Crystal, Symmetry, Theory, Result
MoFr3F7, P4/mbm, r2SCAN+U, field gradient Vzz (Mo) -16.7 ×10²¹ V/m²; field gradient's asymmetry (Mo) 0.18; quadrupole coupling size (Mo) 8.89 MHz; highest NQR line (Mo) 2.65 MHz
Zn5Zr4Sc, P4/mmm, r2SCAN, field gradient Vzz (Sc) -1.16 ×10²¹ V/m²; field gradient's asymmetry (Sc) 0.00; quadrupole coupling size (Sc) 6.16 MHz; highest NQR line (Sc) 1.32 MHz
ScNa3Sb2Te6, C2/m, r2SCAN+rVV10, field gradient Vzz (Sc) 0.28 ×10²¹ V/m²; field gradient's asymmetry (Sc) 0.62; quadrupole coupling size (Sc) 1.48 MHz; highest NQR line (Sc) 0.304 MHz; field gradient Vzz (Sb) 0.22 ×10²¹ V/m²; field gradient's asymmetry (Sb) 0.06
GdCmZr2O7, Imma, r2SCAN, field gradient Vzz (Gd) -22.4 ×10²¹ V/m²; field gradient's asymmetry (Gd) 0.05; quadrupole coupling size (Gd) 687 MHz; highest NQR line (Gd) 344 MHz
CrIn2F6, C2/m, r2SCAN+U+rVV10, field gradient Vzz (In) -10.4 ×10²¹ V/m²; field gradient's asymmetry (In) 0.93; quadrupole coupling size (In) 194 MHz; highest NQR line (In) 30.0 MHz; field gradient Vzz (Cr) 0.47 ×10²¹ V/m²; field gradient's asymmetry (Cr) 0.63
MoNiAs2, P63/mmc, r2SCAN, field gradient Vzz (Mo) -1.61 ×10²¹ V/m²; field gradient's asymmetry (Mo) 0.00; quadrupole coupling size (Mo) 0.856 MHz; highest NQR line (Mo) 0.257 MHz; field gradient Vzz (Ni) -1.40 ×10²¹ V/m²; field gradient's asymmetry (Ni) 0.00
MnCo3Pt4, Pmma, r2SCAN, field gradient Vzz (Mn) -1.14 ×10²¹ V/m²; quadrupole coupling size (Mn) 9.09 MHz; highest NQR line (Mn) 2.71 MHz
Nb6MoFe, I4/mmm, r2SCAN, field gradient Vzz (Mo) -8.61 ×10²¹ V/m²; field gradient's asymmetry (Mo) 0.02; quadrupole coupling size (Mo) 4.58 MHz; highest NQR line (Mo) 1.37 MHz; field gradient Vzz (Fe) -0.57 ×10²¹ V/m²; field gradient's asymmetry (Fe) 0.21